First-principles data

With r2SCAN meta-GGA, we obtain for HgAu2F8 (#124) an optical dielectric constant of 2.93, an ionic part of the relative permittivity of 2.36, a refractive index (RI) of 1.71, a birefringence δ of 0.103, a sub-bandgap reflectance of 0.069 and a clamped-ion polarisability of 16.4 Å³ per formula unit.

Calculations on Sr5NbN5 (#57) with HSE06 hybrid DFT yield an optical dielectric constant of 5.18, a refractive index (RI) of 2.28, a birefringence δ of 0.036, a sub-bandgap reflectance of 0.152 and a clamped-ion polarisability of 29.3 Å³ per formula unit.

Calculations on Rb2Al2Sb2O7 (P-3m1) with HSE06 hybrid DFT yield an optical dielectric constant of 2.91, a refractive index (RI) of 1.71, a birefringence δ of 0.093, a sub-bandgap reflectance of 0.068 and a clamped-ion polarisability of 21.8 Å³ per formula unit.

Calculations on gallium orthovanadate (#12) with HSE06 hybrid DFT yield an optical dielectric constant of 4.61, a refractive index (RI) of 2.15, a birefringence δ of 0.272, a sub-bandgap reflectance of 0.133 and a clamped-ion polarisability of 8.85 Å³ per formula unit.

Calculations on BaBiCuSe3 (P21/m) with r²SCAN and r²SCAN+rVV10 yield an optical dielectric constant of 8.73, an ionic part of the relative permittivity of 18.5, a refractive index (RI) of 2.95, a birefringence δ of 0.461, a sub-bandgap reflectance of 0.244 and a clamped-ion polarisability of 28.6 Å³ per formula unit.

With r2SCAN meta-GGA, we obtain for Ba3Bi2O6 (#139) an optical dielectric constant of 5.70, an ionic part of the relative permittivity of 72.3, a refractive index (RI) of 2.39, a birefringence δ of 0.214, a sub-bandgap reflectance of 0.168 and a clamped-ion polarisability of 31.0 Å³ per formula unit.

With HSE06 hybrid DFT, we obtain for SrGa2Si2O8 (#15) an optical dielectric constant of 2.59, a refractive index (RI) of 1.61, a birefringence δ of 0.016, a sub-bandgap reflectance of 0.054 and a clamped-ion polarisability of 15.1 Å³ per formula unit.

Calculations on thulium dititanate (#227) with r2SCAN meta-GGA yield an optical dielectric constant of 5.39, a refractive index (RI) of 2.32, a birefringence δ of 0.000, a sub-bandgap reflectance of 0.158 and a clamped-ion polarisability of 17.7 Å³ per formula unit.

Calculations on Lu2Sn2O7 (Fd-3m) with HSE06 hybrid DFT yield an optical dielectric constant of 3.86, a refractive index (RI) of 1.97, a birefringence δ of 0.000, a sub-bandgap reflectance of 0.106 and a clamped-ion polarisability of 15.9 Å³ per formula unit.

With r²SCAN+U and HSE06, we obtain for SnW(PO4)2 (C2/m) (remark: has imaginary modes) an optical dielectric constant of 3.59, a refractive index (RI) of 1.89, a birefringence δ of 0.086, a sub-bandgap reflectance of 0.095, a clamped-ion polarisability of 17.7 Å³ per formula unit and a max. polar LO freq. of 1173 cm^-1.

Calculations on monoclinic gallium monotelluride (#12) with r²SCAN and r²SCAN+rVV10 yield an optical dielectric constant of 8.66, an ionic part of the relative permittivity of 2.06, a refractive index (RI) of 2.94, a birefringence δ of 0.359, a sub-bandgap reflectance of 0.243 and a clamped-ion polarisability of 10.4 Å³ per formula unit. As measured, it has an electronic permittivity of 6.2.

With r²SCAN+U+rVV10 and HSE06, we obtain for caesium manganese chloride (#166) an optical dielectric constant of 2.96, an ionic part of the relative permittivity of 4.39, a refractive index (RI) of 1.72, a birefringence δ of 0.033, a sub-bandgap reflectance of 0.070 and a clamped-ion polarisability of 13.0 Å³ per formula unit. Experimentally, it has a refractive index of 1.692 (I, at 643.3 nm, in the basal plane).

With r²SCAN and r²SCAN+rVV10, we obtain for lead monoselenide (#63) an optical dielectric constant of 15.2, a refractive index (RI) of 3.90, a birefringence δ of 0.912, a sub-bandgap reflectance of 0.350, a clamped-ion polarisability of 11.2 Å³ per formula unit and a max. polar LO freq. of 171 cm^-1. Experiment gives PbSe (Fm-3m) a refractive index of 4.6 (at 3000 nm). Experiment gives PbSe (cubic) an electronic permittivity of 22.9 (high-frequency limit). Experiment gives PbSe (phase not stated) a zone-centre LO phonon of 16.5 meV (4.2 K, tunnel diode conductance).

With HSE06 hybrid DFT, we obtain for SnV3O8 (#1) an optical dielectric constant of 6.24, a refractive index (RI) of 2.50, a birefringence δ of 0.230, a sub-bandgap reflectance of 0.184 and a clamped-ion polarisability of 18.8 Å³ per formula unit.

With r²SCANh, we obtain for GaAl2As3 (Cc) an optical dielectric constant of 8.72, a lowest zone-center optical phonon frequency of 73 cm^-1 and a frequency of the highest optical mode at the Γ point (LO–TO splitting included) of 392 cm^-1.

Calculations on NiO2 (R-3m) with HSE06 hybrid DFT yield an optical dielectric constant of 8.74, a refractive index (RI) of 2.96, a birefringence δ of 1.560, a sub-bandgap reflectance of 0.245 and a clamped-ion polarisability of 5.01 Å³ per formula unit.

With r2SCAN meta-GGA, we obtain for VFe4AlSi2 (#166) an optical dielectric constant of 29.3, an ionic part of the relative permittivity of 25.8, a refractive index (RI) of 5.42, a birefringence δ of 0.066, a sub-bandgap reflectance of 0.474 and a clamped-ion polarisability of 18.4 Å³ per formula unit.

Calculations on CoTiF6 (#148) with HSE06 hybrid DFT yield an optical dielectric constant of 2.47, a refractive index (RI) of 1.57, a birefringence δ of 0.013, a sub-bandgap reflectance of 0.049 and a clamped-ion polarisability of 8.21 Å³ per formula unit.

With r²SCAN+rVV10 and HSE06, we obtain for C10H8Cl2MnN2 (#50) an optical dielectric constant of 3.09, an ionic part of the relative permittivity of 1.35, a refractive index (RI) of 1.76, a birefringence δ of 0.329, a sub-bandgap reflectance of 0.075 and a clamped-ion polarisability of 24.5 Å³ per formula unit.

With HSE06 hybrid DFT, we obtain for Ba2Cu2Te2S (#12) an optical dielectric constant of 7.14, a refractive index (RI) of 2.67, a birefringence δ of 0.106, a sub-bandgap reflectance of 0.207 and a clamped-ion polarisability of 30.5 Å³ per formula unit.

Calculations on lithium hexahydroxostannate (#14) with r2SCAN meta-GGA yield an optical dielectric constant of 2.63, an ionic part of the relative permittivity of 3.01, a refractive index (RI) of 1.62, a birefringence δ of 0.024, a sub-bandgap reflectance of 0.056 and a clamped-ion polarisability of 10.7 Å³ per formula unit.

Calculations on Ta2Pt3S8 (Pbam) with r2SCAN meta-GGA yield an optical dielectric constant of 10.3, an ionic part of the relative permittivity of 2.22, a refractive index (RI) of 3.21, a birefringence δ of 0.455, a sub-bandgap reflectance of 0.275 and a clamped-ion polarisability of 48.5 Å³ per formula unit.

Calculations on Sr4Ru2O9 (#150) with r²SCAN and HSE06 yield an optical dielectric constant of 4.22, an ionic part of the relative permittivity of 9.43, a refractive index (RI) of 2.05, a birefringence δ of 0.038, a sub-bandgap reflectance of 0.119 and a clamped-ion polarisability of 27.0 Å³ per formula unit.

Calculations on cobalt dititanate (#63) with r²SCAN+U and HSE06 yield an optical dielectric constant of 4.81, an ionic part of the relative permittivity of 16.6, a refractive index (RI) of 2.19, a birefringence δ of 0.101, a sub-bandgap reflectance of 0.140 and a clamped-ion polarisability of 12.3 Å³ per formula unit.